Computed values

RuAsP (space group Pmn21) / HSE06 with spin–orbit coupling / Seebeck coefficient at zero doping and T = 600 K 126 μV K⁻¹ / Seebeck coefficient at zero doping and T = 900 K 70 μV K⁻¹
SrZn2As2 (space group P-3m1) / HSE06 with spin–orbit coupling / Seebeck coefficient at zero doping and T = 600 K -359 μV K⁻¹ / Seebeck coefficient at zero doping and T = 900 K -266 μV K⁻¹
BaSrPdO3 (space group C2/m) / r2SCAN with spin–orbit coupling (remark: The undoped crystal's own electrons and holes change the coefficient by 10 μV/K or more up to 10¹⁹ per cm³ at 600 K and up to 10²⁰ at 900 K, and the second set's often at heavier doping and lower temperature too. Those values, of which some even have their sign reversed, hang on the gap, and on giving electrons and holes the same relaxation time. r2SCAN usually makes a gap too narrow. HSE06 gives these bands a gap of 2.01 eV) / intrinsic Seebeck coefficient along the direction of highest electrical conductivity at 300 K -748 μV K⁻¹ / intrinsic Seebeck coefficient along the direction of highest electrical conductivity at 600 K -402 μV K⁻¹ / intrinsic Seebeck coefficient along the direction of highest electrical conductivity at 900 K -282 μV K⁻¹ / intrinsic thermopower along the second most conductive direction at 300 K 446 μV K⁻¹ / intrinsic thermopower along the second most conductive direction at 600 K 219 μV K⁻¹ / intrinsic thermopower along the second most conductive direction at 900 K 135 μV K⁻¹
chalcopyrite CdSiSb2 / HSE06 with spin–orbit coupling / Seebeck coefficient at zero doping and T = 600 K -338 μV K⁻¹ / Seebeck coefficient at zero doping and T = 900 K -216 μV K⁻¹
Sc2GeS4 (space group Pnma) / HSE06 with spin–orbit coupling / intrinsic a-axis thermopower at 900 K -742 μV K⁻¹
Ag3SbSe4 (space group I-42m) / r2SCAN with spin–orbit coupling (remark: The undoped crystal's own electrons and holes change the coefficient by 10 μV/K or more up to 10¹⁹ per cm³ at 300 K, up to 10²⁰ at 600 K and up to 10²⁰ at 900 K, and the second set's often at heavier doping and lower temperature too. Those values, of which some even have their sign reversed, hang on the gap, and on giving electrons and holes the same relaxation time. r2SCAN can close a real gap. HSE06 gives these bands a gap of 0.45 eV) / intrinsic a-axis thermopower at 300 K -65 μV K⁻¹ / intrinsic a-axis thermopower at 600 K -51 μV K⁻¹ / intrinsic a-axis thermopower at 900 K -48 μV K⁻¹ / Seebeck coefficient Sc of the undoped material at 300 K -59 μV K⁻¹ / Seebeck coefficient Sc of the undoped material at 600 K -41 μV K⁻¹ / Seebeck coefficient Sc of the undoped material at 900 K -9 μV K⁻¹
CaY2Te4 (space group P2/m) / r2SCAN with spin–orbit coupling (remark: The undoped crystal's own electrons and holes change the coefficient by 10 μV/K or more up to 10¹⁹ per cm³ at 900 K, and the second set's often at heavier doping and lower temperature too. Those values hang on the gap, and on giving electrons and holes the same relaxation time. r2SCAN usually makes a gap too narrow. HSE06 gives these bands a gap of 0.90 eV) / intrinsic Seebeck coefficient along the direction of highest electrical conductivity at 300 K -190 μV K⁻¹ / intrinsic Seebeck coefficient along the direction of highest electrical conductivity at 600 K -176 μV K⁻¹ / intrinsic Seebeck coefficient along the direction of highest electrical conductivity at 900 K -148 μV K⁻¹ / intrinsic thermopower along the second most conductive direction at 300 K -170 μV K⁻¹ / intrinsic thermopower along the second most conductive direction at 600 K -186 μV K⁻¹ / intrinsic thermopower along the second most conductive direction at 900 K -167 μV K⁻¹
Ba3AlP3 (space group Cmce) / r2SCAN with spin–orbit coupling (remark: The undoped crystal's own electrons and holes change the coefficient by 10 μV/K or more up to 10¹⁸ per cm³ at 900 K, and the second set's often at heavier doping and lower temperature too. Those values hang on the gap, and on giving electrons and holes the same relaxation time. r2SCAN usually makes a gap too narrow. HSE06 gives these bands a gap of 1.31 eV) / intrinsic a-axis thermopower at 600 K -636 μV K⁻¹ / intrinsic a-axis thermopower at 900 K -439 μV K⁻¹ / thermoelectric power of the undoped crystal parallel to the b axis at 600 K 152 μV K⁻¹ / thermoelectric power of the undoped crystal parallel to the b axis at 900 K -15 μV K⁻¹ / Seebeck coefficient Sc of the undoped material at 600 K -348 μV K⁻¹ / Seebeck coefficient Sc of the undoped material at 900 K -265 μV K⁻¹
YInSeS (space group P-6m2) / HSE06 with spin–orbit coupling / Seebeck coefficient at zero doping and T = 600 K 528 μV K⁻¹ / Seebeck coefficient at zero doping and T = 900 K 378 μV K⁻¹
MgRuSn4 (space group I4/mcm) / HSE06 with spin–orbit coupling / Seebeck coefficient at zero doping and T = 300 K 6 μV K⁻¹ / Seebeck coefficient at zero doping and T = 600 K 3 μV K⁻¹ / Seebeck coefficient at zero doping and T = 900 K 1 μV K⁻¹
Ni2Sc2O7 (space group Fd-3m) / r2SCAN+U with spin–orbit coupling (remark: The undoped crystal's own electrons and holes change the coefficient by 10 μV/K or more up to 10¹⁹ per cm³ at 900 K, and the second set's often at heavier doping and lower temperature too. Those values hang on the gap, and on giving electrons and holes the same relaxation time. HSE06 gives these bands a gap of 1.99 eV) / Seebeck coefficient at zero doping and T = 600 K -249 μV K⁻¹ / Seebeck coefficient at zero doping and T = 900 K -219 μV K⁻¹
AgCuCdSiS4 (space group I-4) / r2SCAN with spin–orbit coupling (remark: The undoped crystal's own electrons and holes change the coefficient by 10 μV/K or more up to 10¹⁸ per cm³ at 900 K, and the second set's often at heavier doping and lower temperature too. Those values hang on the gap, and on giving electrons and holes the same relaxation time. r2SCAN usually makes a gap too narrow. HSE06 gives these bands a gap of 2.10 eV) / Seebeck coefficient at zero doping and T = 900 K -550 μV K⁻¹